Calculated properties

DFT-PBE predicts that Ru2Sb2TeS [P21] has a conventional cell volume of 249.4 Å³, a number of formula units Z of 2 and a volume per atom of 20.79 Å³. DFT-HSE06 gives monoclinic Ag<sub>2</sub>Sb<sub>2</sub>MnS<sub>6</sub> [C2/m] a conventional cell volume (Z = 2) of 467.8 Å³ and a volume per atom of 21.26 Å³. DFT-r2SCAN predicts that Ca2AcNbN4 [Pmn21] has a conventional cell volume of 293.1 Å³, a number of formula units Z of 2 and a volume per atom of 18.32 Å³. DFT-r2SCAN gives orthorhombic thorium vanadium boride (ThVB<sub>4</sub>) [Cmmm] a conventional cell volume of 264.7 Å³ and a number of atoms in the cell of 24. DFT-PBE predicts that tetragonal Pd-Ag-Au compound PdAg<sub>2</sub>Au [P4/mmm] has a conventional cell volume (4 atoms) of 68.48 Å³ and a volume per atom of 17.12 Å³. SCAN predicts that cubic LaSnAlTiO<sub>6</sub> [F-43m] has a conventional cell volume (40 atoms) of 454.1 Å³ and a volume per atom of 11.35 Å³. vdW-DF-C09 gives tetragonal cesium rubidium hydride (CsRbH<sub>2</sub>) [P4/mmm] a conventional cell volume of 96.61 Å³ and a number of atoms in the cell of 4. r²SCAN+rVV10 gives rhombohedral SnBiSbSe<sub>4</sub> [R3m] a conventional cell volume (hexagonal axes, Z = 3) of 586.4 Å³ and a volume per atom of 27.92 Å³. DFT-r2SCAN gives cubic calcium carbide (Ca<sub>2</sub>C<sub>3</sub>) [I-43d] a conventional cell volume of 604.8 Å³, a number of formula units Z of 8 and a volume per atom of 15.12 Å³. r²SCAN+rVV10 predicts that BaCa2Sb2 [P-3m1] has a conventional cell volume of 192.5 Å³, a number of atoms in the cell of 5 and a volume per atom of 38.50 Å³. DFT (LDA) predicts that rhombohedral CdHg<sub>4</sub>SeTe<sub>4</sub> [R-3m] has a conventional cell volume (hexagonal axes, 30 atoms) of 774.6 Å³ and a volume per atom of 25.82 Å³. rigid-ion Morse (force field) gives orthorhombic strontium calcium tin oxide (SrCaSnO<sub>4</sub>) [Cmcm] a conventional cell volume (Z = 4) of 402.5 Å³. r²SCAN+U gives orthorhombic rubidium lithium cobalt oxide (RbLiCoO<sub>3</sub>) [Cmcm] a conventional cell volume (Z = 4) of 299.3 Å³. PET-OMAD-S (machine-learned potential) gives trigonal HfTi<sub>2</sub>CN<sub>2</sub> [P3m1] a conventional cell volume of 61.50 Å³ and a number of atoms in the cell of 6. DFT-PBEsol gives cubic scandium ruthenium carbide (ScRu<sub>3</sub>C) [Pm-3m] a conventional cell volume (Z = 1) of 65.55 Å³ and a volume per atom of 13.11 Å³. DFT (LDA) gives monoclinic cadmium mercury magnesium telluride (Cd<sub>2</sub>HgMgTe<sub>4</sub>) [Cm] a conventional cell volume of 531.7 Å³ and a number of formula units Z of 2. DFT-PBE gives monoclinic mercury zinc telluride (Hg<sub>2</sub>ZnTe<sub>3</sub>) [C2] a conventional cell volume (Z = 2) of 382.2 Å³. DFT-PBEsol predicts that MgNi2Ga [Fm-3m] has a conventional cell volume of 199.3 Å³, a number of atoms in the cell of 16 and a volume per atom of 12.46 Å³. DFT-PBEsol gives cubic Ti-Fe-In compound TiFe<sub>4</sub>In [F-43m] (remark: doubtful) a conventional cell volume (Z = 4) of 306.9 Å³. DFT-r2SCAN predicts that Ga2GeO5 [P-1] has a conventional cell volume (32 atoms) of 337.6 Å³ and a volume per atom of 10.55 Å³. optB88-vdW gives SrAuGe3 [I4mm] a conventional cell volume (10 atoms) of 228.2 Å³ and a volume per atom of 22.82 Å³. DFT-r2SCAN gives NaPH2 [I-4] a conventional cell volume (32 atoms) of 640.0 Å³. DFT-HSE06 gives cubic Ni-Al compound NiAl<sub>2</sub> [Fm-3m] a conventional cell volume (Z = 4) of 178.9 Å³ and a volume per atom of 14.91 Å³. DFT-PBEsol gives cubic ReO3 [Pm-3m] a conventional cell volume of 53.47 Å³ and a number of formula units Z of 1.